We ran DFT (PBE) on monoclinic La₂ZrO₅ (space group #11) and found that its net magnetic moment is 0.00 μB/formula unit.
When orthorhombic Ti₂Au₃ (space group #63) is calculated with DFT (PBEsol) (remark: another spin order may be lower), the net magnetic moment is 1.34 μB/formula unit.
When FeNi4 (space group Immm) is calculated with r2SCAN meta-GGA, the net magnetic moment is 5.81 μB/formula unit.
When monoclinic K₃Ra₂AmO₆ (space group #12) is calculated with r2SCAN meta-GGA, the net magnetic moment is 4.00 μB/formula unit.
We ran r2SCAN meta-GGA on orthorhombic Co₂NiIr (space group #63) and found that its net magnetic moment is 5.54 μB/formula unit.
When Ni3IrO5 (space group Pm) is calculated with r²SCAN+U, the net magnetic moment is 0.16 μB/formula unit.
We ran r2SCAN meta-GGA on TiO₂(B) and found that its net magnetic moment is 0.00 μB/formula unit.
When Zr10CoBi6 (space group P-31m) is calculated with r2SCAN meta-GGA, the net magnetic moment is 0.00 μB/formula unit.
When triclinic Na₂LiGe₃S₆ (space group #2) is calculated with HSE06 hybrid DFT, the net magnetic moment is 0.00 μB/formula unit.
When DyNi2O6 (space group P-31m) is calculated with TASK (remark: another spin order may be lower), the net magnetic moment is 6.00 μB/formula unit.
We ran HSEsol on tetragonal Ag₂₀Bi₃RuF₃₂ (space group #82) (remark: the magnetic order is undecided) and found that its net magnetic moment is 5.00 μB/formula unit.
We ran r²SCAN+U+rVV10 on C2H18MnN2O12S2 (space group P-1) and found that its net magnetic moment is 5.00 μB/formula unit.
We ran r²SCAN+rVV10 on tetragonal CuFeS₂ (space group #115) and found that its net magnetic moment is 0.00 μB/formula unit.
We ran DFT-LDA on tetragonal IrCoNi₂Si₂ (space group #99) and found that its net magnetic moment is 0.41 μB/formula unit.
We ran rev-vdW-DF2 on orthorhombic SbAsS₃ (space group #36) and found that its net magnetic moment is 0.00 μB/formula unit.
When rhombohedral Na₂HfWO₆ (space group #148) is calculated with r2SCAN meta-GGA, the net magnetic moment is 0.00 μB/formula unit.